First-principles data

## Ba5YS6 (No. 12)
r²SCAN+rVV10 results
ε_2^inter(3 eV): 0.09
ε_2^inter(5 eV): 3.7

## 3R graphite (carbon)
GFN1-xTB (tight binding) results
remark: doubtful: the k-mesh, or the interpolation on it, may be too coarse; without LO-TO splitting
highest Γ-point phonon frequency: 1503 cm-1
expt.: C (diamond, Fd-3m): highest zone-centre phonon 1332 cm⁻¹ (single crystal, Raman)

## GdPdAl (P-62m)
DFT-r2SCAN results
unscreened free-electron (Drude) plasma energy: 3.53 eV
lowest unscreened intraband plasma energy over electric-field directions: 2.88 eV
energy of the lowest-lying plasmon: 13.93 eV
localized surface plasmon resonance quality factor −ε_1/ε_2 at 633 nm: 0.16
solar absorptivity of the opaque material: 42 %
luminous transmittance T_lum for a 10 nm thin film: 30 %

## TaPd2 (No. 139)
DFT-PBEsol results
remark: without LO-TO splitting
highest Γ-point phonon frequency: 218 cm-1

## MnGa3 (111) (No. 136), terminated by a half layer of Ga over Ga
DFT-r2SCAN results
surface energy σ: 1.12 J m⁻²

## CoSnAs (No. 14)
DFT-r2SCAN results
resistivity–mean free path product along the worst axis: 34.3 ×10⁻¹⁶ Ω m²

## SrMg5Sb4 (No. 164)
r²SCAN+rVV10 results
root mean square atomic displacement (Sr, ∥ c, 298 K): 0.105 Å
rms displacement of Sr perpendicular to c at 298 K: 0.107 Å
root mean square atomic displacement (Mg, ∥ c, 298 K): 0.126 Å
rms displacement of Mg perpendicular to c at 298 K: 0.126 Å
root mean square atomic displacement (Sb, ∥ c, 298 K): 0.101 Å
rms displacement of Sb perpendicular to c at 298 K: 0.103 Å

## RbNa2BO3 (No. 59), oxygen self-interstitial, Δμ at the growth limit of lowest defect ΔH_f
r²SCAN with HSE06 band edges results
remark: further charges may be stable
defect formation energy at the valence band maximum (q = 0): 2.32 eV
defect formation energy at the valence band maximum (q = -1): 4.62 eV
defect formation energy at the valence band maximum (q = -2): 7.95 eV

## AsOF (No. 4)
r²SCAN+rVV10 and r²SCAN results
Fröhlich coupling constant α for electrons: 3.05
electron polaron binding energy: 191 meV
electron-polaron mass m_pol: 3.2 m0
valence-band Fröhlich constant: 3.39
binding energy of the hole polaron: 214 meV
effective mass of the hole polaron: 4.5 m0

## LiHgO (No. 12)
r²SCAN+rVV10 results
principal component of the electric field gradient at the lithium site: 0.28 ×10²¹ V/m²
EFG asymmetry parameter η at the Li site: 0.76
abs(C_Q) for Li: 0.271 MHz
highest pure quadrupole resonance frequency of lithium: 0.148 MHz
principal component of the electric field gradient at the oxygen site: 8.62 ×10²¹ V/m²
EFG asymmetry parameter η at the O site: 0.27

## Tl3Mg2MnCl9 (No. 164)
r²SCAN+U+rVV10 results
principal component of the electric field gradient at the magnesium site: 0.007 ×10²¹ V/m²
EFG asymmetry parameter η at the Mg site: 0.27
abs(C_Q) for Mg: 0.032 MHz
highest pure quadrupole resonance frequency of magnesium: 0.009 MHz
principal component of the electric field gradient at the manganese site: -0.052 ×10²¹ V/m²
EFG asymmetry parameter η at the Mn site: 0.02

## Sr2Cu(SeO3)2Cl2 (No. 14)
r²SCAN+U results
E_f: -1.84 eV atom⁻¹

## amorphous Zr0.9Al0.1O1.95
r²SCAN+rVV10 results
remark: a learned potential made the glass
mass density ρ_m: 5.270 g/cm3
Young's modulus: 126.565 GPa
⟨CN_cation⟩: 6.271
average bond length: 2.106 Å
formation energy E_f: -3.617 eV atom⁻¹

## TlAsTe2 (No. 160)
r²SCAN+rVV10 results
effective hole mass parallel to the ab plane: 0.52 m0
effective hole mass along the crystallographic c axis: 0.40 m0

## CsCoF3 (11-20) (No. 194), 6.2 Å thick film
DFT-HSE06 results
remark: doubtful: the cells may be in different spin or electronic states, so their differences needn't come from the stated change
surface ionization energy: 5.74 eV

## Rb2LiYbF6 (No. 225)
DFT-r2SCAN results
unsigned on-site spin magnetic moment (Yb, w/ SOC): 0.88 μB
total spin magnetic moment with spin-orbit coupling: 0.92 μB per formula unit

## BaLi4Bi2 (No. 166)
DFT-PBEsol results
CBM effective mass: 0.34 m0

## AgBiOSe (No. 129)
ensemble Monte Carlo (on r²SCAN's valleys corrected by HSE06) results
average electron velocity over the first 50 nm at 100 kV/cm: 1.63 10⁷ cm/s
electron drift velocity under an applied field of 100 kV/cm: 1.44 10⁷ cm/s

## CsPaN2 (No. 166)
DFT-r2SCAN results
Bader partial charge averaged over Cs sites: 0.73 e
Bader partial charge averaged over Pa sites: 2.52 e
Bader partial charge averaged over N sites: -1.63 e

## Sc2SnTe (No. 166)
the Boltzmann equation for a metal (r²SCAN, scaled by Ziman's formula, with PBEsol's spin-orbit correction) results
r2SCAN Ziman electron-phonon resistivity at 77 K, SOC-corrected where applicable: 3.59 micro-ohm cm

## cubic tantalum(IV) carbide (100), slab: large
DFT-r2SCAN results
ΔE_H* (r2SCAN): -0.03 eV
OH adsorption energy (r2SCAN): -1.034 eV
r2SCAN adsorption energy of H relative to that of OH: 1.01 eV

## CrRh2Ir (P4/mmm)
DFT-r2SCAN results
E_f: -0.18 eV atom⁻¹

## AlTaVO6 (No. 102)
DFT-HSE06 results
largest sphere-integrated V moment magnitude: 0.81 μB

## MnPdNi10 (No. 12)
HSEsol results
atomic volume: 11.3 Å3/atom